{"formula": "BaMg2O3", "sg": "Immm", "xc": "r2SCAN", "lowest optical phonon at the zone centre (negative if imaginary) [cm⁻¹]": 112.0, "mean linear thermal expansion coefficient at 300 K [10⁻⁶/K]": 10.57, "mean Grüneisen parameter at 300 K": 1.496, "heat capacity at constant pressure at 300 K [J/(mol K)]": 121.20, "entropy at 298.15 K [J/(mol K)]": 120.96}
{"formula": "Ba2Pd3InSb4", "sg": "P-4m2", "xc": "r2SCAN+rVV10", "energy above hull [meV/atom]": 48, "cohesive energy [eV/atom]": 3.96, "states at Fermi level [per eV per atom]": 0.38, "unenhanced Sommerfeld coefficient [mJ/(mol K²)]": 8.9, "density [g/cm³]": 7.81, "formation energy with spin-orbit coupling [eV/atom]": -0.799}
{"formula": "SrPt3Al2", "sg": "P6/mmm", "xc": "r2SCAN", "energy above hull [meV/atom]": 0.0, "cohesive energy [eV/atom]": 5.44, "states at Fermi level [per eV per atom]": 0.22, "unenhanced Sommerfeld coefficient [mJ/(mol K²)]": 3.18, "density [g/cm³]": 11.03, "formation energy with spin-orbit coupling [eV/atom]": -1.078}
{"formula": "Co3Ni12Ir", "sg": "P4/mmm", "xc": "r2SCAN", "energy above hull [meV/atom]": 31, "cohesive energy [eV/atom]": 4.80, "states at Fermi level [per eV per atom]": 1.08, "unenhanced Sommerfeld coefficient [mJ/(mol K²)]": 40.6, "density [g/cm³]": 10.22, "formation energy with spin-orbit coupling [eV/atom]": 0.017}